Simulation summary

Calculations on LiW6CCl18 (P1, No. 1) with r²SCAN+U yield an electron effective mass of 23.00 electron masses.
Calculations on Ba3In2MoO9 (P-3m1, No. 164) with r²SCAN yield an electron effective mass of 2.60 electron masses.
Calculations on Cs4Au2BiP (Amm2, No. 38) with r²SCAN+rVV10 yield an electron effective mass of 0.48 electron masses.
Calculations on ZrTiPd2Si2 (R3m, No. 160) with GGA-PBEsol yield an electron effective mass of 0.90 electron masses.
With r²SCAN, we obtain for Sm2Tc2O7 (Fd-3m) an electron effective mass of 2.80 electron masses.
With r²SCAN, we obtain for In2F3 (P-1, No. 2) an electron effective mass of 0.24 electron masses.
With r²SCAN+rVV10, we obtain for CsRbZrCl6 (P-31c, No. 163) an electron effective mass of 19.00 electron masses.
With r²SCAN, we obtain for CaSnP4O12 (C2/c, No. 15) an electron effective mass of 2.90 electron masses.
Calculations on C6H4BCl3N2Se (C2/m) (at 6 GPa) with r²SCAN+D3(BJ) yield an electron effective mass of 2.33 electron masses.
Calculations on RaHfO3 (Pm-3m) with OFR2 yield an electron effective mass of 0.49 electron masses.
With r²SCAN+rVV10, we obtain for C15H12BrNO2S (P-1, No. 2) an electron effective mass of 7.60 electron masses.
Calculations on Li2MnSnSe4 (I-4) with r²SCAN yield an electron effective mass of 0.63 electron masses.